First-principles data

formula	symmetry	case	functional	remark	result
Cu2CdGeTe4	I-4	-	SevenNet-l3i5 (machine-learned potential)	-	ΔHf -0.19 eV/atom
Cm2Ta2O7Cl2	C2/m	-	DFT-r2SCAN	-	Cm-site μ_spin magnitude (incl. SO coupling) 6.26 μB
Pb2CdSnCl8	P2/m	-	r²SCAN+rVV10	-	cell volume per atom 29.3 A^3/atom
cubic Ir (111)/cubic HfO2 (111) interface	-	-	r²SCAN+rVV10	this method failed a lab check: work of separation	ideal work of separation (W_sep) 1.43 J/m^2
Ag2GeTe3	Imm2	-	DFT-HSE06	doubtful: it includes the strain energy of another functional's geometry	ΔHf -0.14 eV/atom
ZnGa2S4 (zinc thiogallate)	P-42m	S_{Ga}, in the growth regime where the defect forms most readily	r²SCAN with HSE06 band edges	-	formation energy E_f of the defect with charge +3 for a Fermi level at the top of the valence band 0.82 eV; formation energy E_f of the defect with charge +2 for a Fermi level at the top of the valence band 1.12 eV; formation energy E_f of the defect with charge +1 for a Fermi level at the top of the valence band 1.70 eV; formation energy E_f of the defect with charge 0 for a Fermi level at the top of the valence band 2.63 eV; formation energy E_f of the defect with charge -1 for a Fermi level at the top of the valence band 4.15 eV; formation energy E_f of the defect with charge -2 for a Fermi level at the top of the valence band 6.90 eV
Cu2CrTi3(PO4)6	P1	-	r²SCAN+U	-	degree of transport spin polarisation 100 %
Fe2Rh3Cu	P4/mmm	-	DFT-r2SCAN	-	ΔHf -0.18 eV/atom
Li2AgNpCl8	P-1	-	r²SCAN+rVV10	-	Js 0.078 T
MgPt3O6	Cmmm	n-type carriers	r²SCAN+SOC	The undoped crystal's own electrons and holes change the coefficient by 10 μV/K or more up to 10²⁰ per cm³ at 600 K and up to 10²⁰ at 900 K, and the second set's often at heavier doping and lower temperature too. Those values, of which some even have their sign reversed, hang on the gap, and on giving electrons and holes the same relaxation time. r2SCAN usually makes a gap too narrow. HSE06 gives these bands a gap of 1.21 eV	peak thermoelectric power factor per relaxation time at 300 K 20 ×10¹⁰ W/(m K² s); peak thermoelectric power factor per relaxation time at 600 K 36 ×10¹⁰ W/(m K² s); peak thermoelectric power factor per relaxation time at 900 K 45 ×10¹⁰ W/(m K² s)
amorphous Si19Sn14Te67	-	-	r²SCAN+rVV10	a learned potential made the glass	mass density (ρ) 5.045 g/cm3; Young's modulus 18.408 GPa; average coordination number Z 2.710; mean bond length 2.721 angstrom; E_form -0.026 eV/atom
RbK3Ag2As2	Pm	-	r²SCAN+rVV10	-	energy above the convex hull 4 meV/atom; cohesive energy (E_coh) 2.48 eV/atom; calculated density 3.96 g/cm3
AgAlSe2 (silver aluminum selenide)	P-4m2	free holes	r²SCAN+SOC	-	peak thermoelectric power factor per relaxation time at 300 K 26 ×10¹⁰ W/(m K² s); peak thermoelectric power factor per relaxation time at 600 K 57 ×10¹⁰ W/(m K² s); peak thermoelectric power factor per relaxation time at 900 K 74 ×10¹⁰ W/(m K² s)
Tl2CuNiF6	P4/mmm	-	r²SCAN+U	-	energy above the convex hull 27 meV/atom; calculated density 7.77 g/cm3; formation energy per atom including spin-orbit coupling -1.983 eV/atom
Na3PSe3S	R3c	-	DFT-r2SCAN	-	cell volume per atom 23.8 A^3/atom
Fm-3m La(100) on Fm-3m CaSe(100)	-	-	r²SCAN+rVV10	this method failed a lab check: work of separation	ideal work of separation (W_sep) 0.74 J/m^2